- SnCN2H5Br3 (space group Amm2): PET-OMat-S (machine-learned potential) (remark: doubtful: it relaxed to a cell whose proportions differ from the given one's by over 8%) volume of the unit cell 447.2 Å³, number of atoms in the cell 24
- CdZnTe2 (space group P3m1): SevenNet-l3i5 (machine-learned potential) unit cell volume (4 atoms) 132.1 Å³
- AuInTe2 (space group P-6m2): PBE+D3(BJ) cell volume V 403.7 Å³, number of atoms in the cell 12, volume per atom 33.64 Å³
- Sc2Ti2O7 (space group C2/m): r2SCAN unit-cell volume (22 atoms) 287.8 Å³, volume per atom 13.08 Å³
- chalcopyrite AgGaS2: MACE-MPA-0 (machine-learned potential) unit cell volume (16 atoms) 355.5 Å³
- Ba2SrIn3Sn3H3 (space group R3): MACE-MPA-0 (machine-learned potential) unit cell volume (hexagonal axes, Z = 3) 928.7 Å³
- VF3 (space group R-3c): HSE06 unit cell volume (hexagonal axes) 323.5 Å³, number of atoms in the cell 24
- LaTeBr (space group Pmmn): r2SCAN+D4 unit cell volume (Z = 2) 238.9 Å³
- TlMgMnCl6 (space group P-3): r2SCAN+U+rVV10 unit-cell volume 457.4 Å³, number of formula units Z 2
- Ba2Cd (space group I4/mmm): r2SCAN unit cell volume (Z = 2) 283.9 Å³
- Y2RhCu (space group Fm-3m): r2SCAN cell volume 325.3 Å³, number of formula units Z 4, volume per atom 20.33 Å³
- δ-AuSn (space group P63/mmc): LDA unit cell volume (Z = 2) 87.61 Å³, volume per atom 21.90 Å³
- Li4DyAl8 (space group I4/mmm): r2SCAN cell volume (26 atoms) 426.1 Å³, volume per atom 16.39 Å³
- C14 YOs2 (space group P63/mmc): r2SCAN+rVV10 volume of the conventional unit cell (12 atoms) 212.6 Å³
- P-phase NaNbO3 (space group Pbcm): AM05 conventional cell volume 478.8 Å³, number of formula units Z 8, volume per atom 11.97 Å³
- V3Ta2Al (space group P4/mmm): PBEsol unit cell volume 89.64 Å³, number of formula units Z 1, volume per atom 14.94 Å³
- GaB3N3P (space group P3m1): PBE+D3(BJ) unit cell volume (Z = 1) 86.14 Å³, volume per atom 10.77 Å³
- Ga2Te2BrI (space group Cm): PET-OMat-S+D3(BJ) (machine-learned potential) cell volume V 400.9 Å³, number of formula units Z 2, volume per atom 33.41 Å³
- WMoN2 (space group P-6m2): PBEsol volume of the unit cell 158.4 Å³, number of formula units Z 4
- Ba2Bi2O2Te3 (space group C2/m): r2SCAN-L unit-cell volume 551.0 Å³, number of atoms in the cell 18
- PbGe (space group F-43m): PET-OMAD-S (machine-learned potential) unit cell volume (8 atoms) 252.8 Å³, volume per atom 31.60 Å³
- LaErO3 (space group P3m1): PBE volume of the unit cell (Z = 1) 75.63 Å³
- Ni2Sn5 (space group I4/m): r2SCAN volume of the conventional unit cell (Z = 4) 599.8 Å³
- CaCN2 (space group R-3m): SevenNet-l3i5 (machine-learned potential) unit cell volume (hexagonal axes, Z = 3) 178.2 Å³
- Ba6Ca2Bi3AsSe2 (space group C2): r2SCAN unit cell volume (Z = 2) 1077 Å³
- Gd2O3 (space group P-4m2): PBEsol cell volume 79.47 Å³, number of formula units Z 1
- RuPdNi2Si2 (space group P4mm): rMS-RPBEl conventional cell volume 73.52 Å³, number of formula units Z 1
- ScPd5Al4 (space group P4/mmm): LDA unit cell volume 143.9 Å³, number of formula units Z 1
- Co2NiSi6 (space group Fmmm): PBE unit cell volume 465.5 Å³, number of atoms in the cell 36
- HfWC2 (space group P63/mmc): PBE cell volume V (Z = 2) 90.32 Å³, volume per atom 11.29 Å³
- C14H12N2O4 (space group P-1): r2SCAN+D3(BJ) cell volume (32 atoms) 293.0 Å³
- ErLi2Au3 (space group P4/mmm): PBEsol (remark: not the ground state) conventional cell volume (6 atoms) 103.0 Å³